First-principles data

We ran DFT-r2SCAN on La6SbPO6 (Cm) and found that its volume of the unit cell is 601.2 Å³, its number of atoms in the cell is 28 and its volume per atom is 21.47 Å³. We ran DFT-r2SCAN on BaFe2N2 (Ibam) and found that its unit-cell volume (Z = 4) is 357.2 Å³ and its volume per atom is 17.86 Å³. We ran r2SCAN+U+rVV10 on MnO(OH) (P21) and found that its unit-cell volume is 66.24 Å³, its number of atoms in the cell is 8 and its volume per atom is 8.280 Å³. We ran DFT-r2SCAN on MgZnSi2Sb4 (I-4) and found that its volume of the unit cell is 461.3 Å³ and its number of atoms in the cell is 16. When LiMgRh3Zn (P-6) is calculated with DFT-r2SCAN, the cell volume (Z = 1) is 82.92 Å³. When MoP2O7 (Pa-3) is calculated with r2SCAN+U, the volume of the conventional unit cell is 568.0 Å³, the number of formula units Z is 4 and the volume per atom is 14.20 Å³. We ran r2SCAN+D4 on Ti3SiC2 (P63/mmc) and found that its unit cell volume is 143.0 Å³, its number of atoms in the cell is 12 and its volume per atom is 11.92 Å³. We ran DFT-r2SCAN on NaFeSe2 (C2/c) and found that its cell volume V (16 atoms) is 394.4 Å³. When Ag3In4Bi (Pm) is calculated with DFT-PBEsol, the volume of the unit cell is 183.8 Å³, the number of formula units Z is 1 and the volume per atom is 22.97 Å³. When V2SiN (P4/mmm) is calculated with DFT-PBEsol (remark: not the ground state), the conventional cell volume is 45.50 Å³ and the number of formula units Z is 1. When ScInCS (P2/m) is calculated with DFT-PBEsol, the conventional cell volume (8 atoms) is 125.8 Å³. We ran DFT-HSE06 on Tb4O4(O2)Cl2 (C2/m) and found that its cell volume V (Z = 2) is 414.0 Å³. When RhNbO4 (I41md) is calculated with DFT-HSE06, the volume of the conventional unit cell (Z = 4) is 265.7 Å³. We ran PET-OMAD-S (machine-learned potential) on Sr4Pd2Au (R-3m) and found that its volume of the unit cell (hexagonal axes, 21 atoms) is 608.2 Å³ and its volume per atom is 28.96 Å³. We ran PBE+SOC on B1 LiBr and found that its unit-cell volume (8 atoms) is 170.1 Å³. We ran HISS on Ir2CuPtAl4 (C222) and found that its unit cell volume is 217.1 Å³, its number of formula units Z is 2 and its volume per atom is 13.57 Å³.